Computed values

We ran r²SCAN on inverse Heusler CoFe2Si (F-43m, cubic) and found that its unit-cell volume is 172.6 Å³, its number of formula units Z is 4 and its volume per atom is 10.79 Å³.
We ran AM05 on In2CaSi2 (P4mm, tetragonal) and found that its unit cell volume is 136.5 Å³ and its number of formula units Z is 1.
We ran r2SCAN+rVV10 on 1T-germanium ditelluride (P-3m1, trigonal) and found that its cell volume V is 85.02 Å³ and its number of formula units Z is 1.
When GaSO5H (C2/c, monoclinic) is calculated with r²SCAN, the volume of the conventional unit cell is 324.5 Å³ and the number of formula units Z is 4.
We ran r²SCAN on ReAl2N4 (Fd-3m, cubic) and found that its cell volume V is 561.1 Å³, its number of formula units Z is 8 and its volume per atom is 10.02 Å³.
We ran MACE-MPA-0+D3(BJ) (machine-learned potential) on Zr3SiO8 (Amm2) and found that its unit cell volume is 264.2 Å³ and its number of formula units Z is 2.
When thallium indium diselenide (TlInSe2) (P63/mmc, hexagonal) is calculated with r²SCAN, the volume of the conventional unit cell (8 atoms) is 217.7 Å³.
We ran GFN1-xTB (tight binding) on platinum(IV) sulfide (PtS2) (P-3m1, trigonal) and found that its cell volume V is 48.49 Å³ and its number of atoms in the cell is 3.
When ordered Ta1.5Nb1.5Pd (R32, rhombohedral) is calculated with r²SCAN, the cell volume (hexagonal axes) is 415.0 Å³ and the number of atoms in the cell is 24.
When InIrHfMg (F-43m, cubic) is calculated with optB86b-vdW, the cell volume (Z = 4) is 282.2 Å³ and the volume per atom is 17.64 Å³.
We ran r²SCAN on GaLaSi2 (P-3m1, trigonal) and found that its unit cell volume (8 atoms) is 173.2 Å³ and its volume per atom is 21.64 Å³.
We ran GGA-PBEsol on Ga2PSb (P3m1, trigonal) and found that its unit cell volume is 96.77 Å³ and its number of formula units Z is 1.
We ran r²SCAN on B5C36N5 (P3m1, trigonal) and found that its unit cell volume is 424.6 Å³ and its number of atoms in the cell is 46.
When SnPb3Se4 (P4/mmm, tetragonal) is calculated with GFN1-xTB (tight binding), the unit cell volume is 200.2 Å³, the number of formula units Z is 1 and the volume per atom is 25.02 Å³.
We ran LDA on Ga2SSeTe (Cm, monoclinic) and found that its volume of the conventional unit cell is 249.1 Å³ and its number of formula units Z is 2.
We ran r2SCAN+rVV10 on ordered ZrGe0.5Si0.5O4 (C2/m, monoclinic) and found that its unit-cell volume is 255.2 Å³, its number of atoms in the cell is 24 and its volume per atom is 10.63 Å³.
When NbAg3SeTe3 (R3m, rhombohedral) is calculated with GGA-PBEsol, the unit cell volume (hexagonal axes) is 726.1 Å³ and the number of atoms in the cell is 24.
We ran GGA-PBEsol on Ga3AlN3Sb (P3m1) and found that its unit cell volume is 118.1 Å³ and its number of atoms in the cell is 8.
When CO2 (I-42d) is calculated with GGA-PBEsol, the volume of the unit cell is 91.68 Å³ and the number of formula units Z is 4.
We ran HSE on Os2Ba6N6O (R-3, rhombohedral) (remark: doubtful: the cells may be in different spin or electronic states, so their differences needn't come from the stated change) and found that its cell volume (hexagonal axes, 45 atoms) is 975.9 Å³.
We ran r2SCAN+D3(BJ) on SrHfV2O8 (P-3m1) and found that its cell volume (Z = 1) is 184.8 Å³.
When HfTaN2 (P-6m2) is calculated with r²SCAN, the unit cell volume is 44.11 Å³ and the number of atoms in the cell is 4.
When Cd4CsP3 (R-3m, rhombohedral) is calculated with LDA, the conventional cell volume (hexagonal axes, 24 atoms) is 589.0 Å³ and the volume per atom is 24.54 Å³.
We ran HSE on TaWCr2C4 (C2/m) (remark: doubtful) and found that its volume of the conventional unit cell is 159.6 Å³ and its number of formula units Z is 2.